Simulation summary

r2SCAN+rVV10 shifted to the HSE06 gap run on CPONCl2 [No. 14] finished: energy at which direct absorption first reaches 1 per micrometre = 4.88 eV, calculated onset energy in excess of the band gap Eg = 0.03 eV, energy at which direct absorption first reaches 10 per micrometre = 5.19 eV, coefficient of direct absorption for 589 nm light = 0.00 per μm, ideal solar conversion efficiency of a 0.5 micron thick PV cell without phonon-assisted absorption = 0.0 %